Simulation summary

[PBEsol+DMFT] InCrFBr2 [P4/mmm], neutral indium vacancy (V_In), 30-site supercell: largest paramagnetic-state d-shell local moment at long times = 3.826 μ_B, largest unscreened (instantaneous) d-shell local moment = 3.879 μ_B
[PBEsol+DMFT] Mo2GaC [R-3m], in the Cr2GaC lattice: largest paramagnetic-state d-shell local moment at long times = 0.141 μ_B, largest unscreened (instantaneous) d-shell local moment = 1.736 μ_B, quasiparticle mass enhancement = 1.098
[PBEsol+DMFT] RuTlTeO6 [P312]: largest paramagnetic-state d-shell local moment at long times = 0.898 μ_B, largest unscreened (instantaneous) d-shell local moment = 1.671 μ_B, quasiparticle mass enhancement = 2.069
[PBEsol+DMFT] Fe2CoNi [P4/mmm]: largest paramagnetic-state d-shell local moment at long times = 1.881 μ_B, largest unscreened (instantaneous) d-shell local moment = 2.405 μ_B
[PBEsol+DMFT] RhSi [C2/m]: largest paramagnetic-state d-shell local moment at long times = 0.000 μ_B, largest unscreened (instantaneous) d-shell local moment = 1.163 μ_B, quasiparticle mass enhancement = 1.067
[PBEsol+DMFT] W2IrNi [Pmm2], +3% uniaxial strain along [100]: largest paramagnetic-state d-shell local moment at long times = 0.074 μ_B, largest unscreened (instantaneous) d-shell local moment = 1.063 μ_B, quasiparticle mass enhancement = 1.105
[PBEsol+DMFT] (10-10) Ag2V3S6Se surface [P-62m], film 9.4 angstroms in thickness: largest paramagnetic-state d-shell local moment at long times = 0.949 μ_B, largest unscreened (instantaneous) d-shell local moment = 1.972 μ_B, quasiparticle mass enhancement = 1.707
[PBEsol+DMFT] (001) InNiO3 surface [Pnma], film 10.2 angstroms in thickness: largest paramagnetic-state d-shell local moment at long times = 1.037 μ_B, largest unscreened (instantaneous) d-shell local moment = 1.450 μ_B
[PBEsol+DMFT] Ti6In2CN [Fm-3m]: largest paramagnetic-state d-shell local moment at long times = 0.176 μ_B, largest unscreened (instantaneous) d-shell local moment = 1.618 μ_B, quasiparticle mass enhancement = 1.305
[PBEsol+DMFT] Mo2SiGe [Cmmm]: largest paramagnetic-state d-shell local moment at long times = 0.168 μ_B, largest unscreened (instantaneous) d-shell local moment = 1.747 μ_B, quasiparticle mass enhancement = 1.145
[PBEsol+DMFT] MoCuAl2 [P4/mmm], neutral copper vacancy (V_Cu), 32-site supercell: largest paramagnetic-state d-shell local moment at long times = 0.365 μ_B, largest unscreened (instantaneous) d-shell local moment = 1.724 μ_B
[PBEsol+DMFT] Ni6In2SnSb [Pmm2], neutral nickel vacancy (V_Ni) (next to 2 In, 6 Ni, 2 Sb and 1 Sn), 30-site supercell: largest paramagnetic-state d-shell local moment at long times = 0.097 μ_B, largest unscreened (instantaneous) d-shell local moment = 0.996 μ_B
[PBEsol+DMFT] Mg2VI6 [C2/m], sheet, number of layers: 2: largest paramagnetic-state d-shell local moment at long times = 3.022 μ_B, largest unscreened (instantaneous) d-shell local moment = 3.109 μ_B
[PBEsol+DMFT] Na2CoSe2 [Ibam], Au substituting for Co, 1 in 6 (remark: not the ground state): largest paramagnetic-state d-shell local moment at long times = 1.866 μ_B, largest unscreened (instantaneous) d-shell local moment = 2.076 μ_B
[PBEsol+DMFT] TiCo4Ir3 [I4/mmm], pressure: 9 GPa: largest paramagnetic-state d-shell local moment at long times = 0.753 μ_B, largest unscreened (instantaneous) d-shell local moment = 1.598 μ_B, quasiparticle mass enhancement = 1.975
[PBEsol+DMFT] La2Co4SbAs3 [Amm2]: largest paramagnetic-state d-shell local moment at long times = 0.509 μ_B, largest unscreened (instantaneous) d-shell local moment = 1.436 μ_B, quasiparticle mass enhancement = 1.884
[PBEsol+DMFT] CoPdNi [Imm2]: largest paramagnetic-state d-shell local moment at long times = 1.613 μ_B, largest unscreened (instantaneous) d-shell local moment = 1.877 μ_B, quasiparticle mass enhancement = 4.348
[PBEsol+DMFT] Pt3Mn4 [R3] (remark: not the ground state): largest paramagnetic-state d-shell local moment at long times = 3.683 μ_B, largest unscreened (instantaneous) d-shell local moment = 3.824 μ_B
[PBEsol+DMFT] La2MnZnAs2O2 [P-4m2]: largest paramagnetic-state d-shell local moment at long times = 4.540 μ_B, largest unscreened (instantaneous) d-shell local moment = 4.595 μ_B
[PBEsol+DMFT] TiAgCu4 [F-43m]: largest paramagnetic-state d-shell local moment at long times = 0.303 μ_B, largest unscreened (instantaneous) d-shell local moment = 1.714 μ_B, quasiparticle mass enhancement = 1.150
[PBEsol+DMFT] Mo3MnSe8 [R-3m], in the Cr3MnSe8 lattice: largest paramagnetic-state d-shell local moment at long times = 3.301 μ_B, largest unscreened (instantaneous) d-shell local moment = 3.526 μ_B
[PBEsol+DMFT] MnCo4Pt [P2/m]: largest paramagnetic-state d-shell local moment at long times = 3.548 μ_B, largest unscreened (instantaneous) d-shell local moment = 3.713 μ_B
[PBEsol+DMFT] (001) PdAgF4 surface [P21/c], film 5.6 angstroms in thickness: largest paramagnetic-state d-shell local moment at long times = 1.012 μ_B, largest unscreened (instantaneous) d-shell local moment = 1.223 μ_B
[PBEsol+DMFT] Fe2Rh6Al3Ga [I4mm]: largest paramagnetic-state d-shell local moment at long times = 2.976 μ_B, largest unscreened (instantaneous) d-shell local moment = 3.101 μ_B